Task: estimate the r2SCAN meta-GGA result for ordered In0.75Al0.25As [P-43m, cubic].
Answer: large-polaron binding energy for holes 9 meV and electron polaron binding energy (Fröhlich model) 3 meV